Calculated properties

YMoN3 (C2/c, monoclinic) was studied in G₀W₀@r2SCAN (with r2SCAN's spin-orbit coupling added), where its theoretical G0W0+SOC direct band gap equals 3.27 eV and its theoretical ΔE_g (direct minus fundamental, SOC-corrected G0W0) equals 0.19 eV.
Within r2SCAN, CaScGaS4 (Imma, orthorhombic) is found to have an electron DOS mass m_de of 0.27 m0, a N_C (300 K) of 3.5e+18 cm⁻³, an energy difference between the first and second conduction bands of 1.61 eV, an effective mass of a hole (m*_h) of 0.76 m0, a hole density-of-states effective mass of 1.1 m0 and an effective DOS N_v (T = 300 K) of 2.8e+19 cm⁻³.
Ti6InAl5 (Immm, orthorhombic) was studied in r2SCAN, where its bulk modulus B_0 equals 111 GPa.
ZrTaCN (P4/mmm, tetragonal) was studied in r2SCAN, where its total magnetic moment per atom equals 0.0 μB/atom.
Within HSE06, ordered Zr0.5Ti0.5Ni3 (Cmmm, orthorhombic) is found to have a theoretical E_gap of 0.0 eV.
Within r2SCAN with HSE06 band edges, a substitutional Co impurity at the Cd site (Co(Cd)) in Cd5OS4 (I-4m2, tetragonal) (crystallographic site 4e, x/a = 0, y/b = 0, z/c = 0.22) (remark: further charges may be stable) is found to have a no. of unpaired electrons for defect charge +1 of 4 and a no. of unpaired electrons for defect charge 0 of 3.
Within r2SCAN, NbMnRu2 (Fm-3m, cubic) is found to have a total magnetic moment per atom of 0.0 μB/atom.
Within rev-vdW-DF2, ordered SbGaS0.5Se2.5 (Cm, monoclinic) is found to have an average volume per atom of 25 Å³ per atom.
Within r2SCAN+rVV10 with HSE06 band edges, a substitutional P impurity at the S site (P(S)) in indium monosulfide (R3m, rhombohedral) (3a (0, 0, 0.29), allowed μ_i giving the lowest defect ΔH_f) is found to have a midgap formation energy of 1.07 eV.
ordered InAs0.5P0.5 (P-4m2, tetragonal) was studied in HSE06 + SOC, where its undoped Seebeck coefficient at 600 K equals -515 μV/K and its undoped Seebeck coefficient at 900 K equals -326 μV/K.
Cs2ReI4Br2 (C2/m, monoclinic) was studied in HSE06, where its theoretical E_gap equals 2.2 eV.
PdAgO2 (Pmmm, orthorhombic) (+1% (001) biaxial strain) was studied in PBEsol, where its lowest zone-center optical phonon frequency (negative if imaginary) equals 116.7 cm⁻¹.
Within r2SCAN, Ir8Ni3 (C2/m, monoclinic) ([001] axis strained by +1.5%, remaining dimensions unchanged) is found to have an avg. NN distance r_NN of 2.653 angstrom, a shortest Ni–neighbor distance in the first coordination shell of 2.652 angstrom and a longest Ni–X distance (X = first-shell neighbor) of 2.732 angstrom.
Cmcm Pd3Te2(010) on Pm-3m YbHg(100) was studied in r2SCAN+rVV10, where its W_sep equals 2.48 J m⁻², its closest atomic contact across the interface equals 2.81 angstrom and its CPD equals 1.64 eV.
Within r2SCAN, 51R-silicon carbide is found to have an ordinary refractive index of 2.557 and a refractive index n_c (E ∥ c) of 2.604. In experiments on SiC (4H, P63mc), the refractive index is 2.659 (in the basal plane). In experiments on SiC (6H, P63mc), the refractive index is 2.68 (at 620 nm, along c, 293 K).
Within r2SCAN, YbAl2Si2O8 (P-3c1, trigonal) is found to have a Si–O nearest-neighbor distance of 1.58 angstrom, an Al–O nearest-neighbor distance of 1.70 angstrom and an Yb–O nearest-neighbor distance of 2.46 angstrom.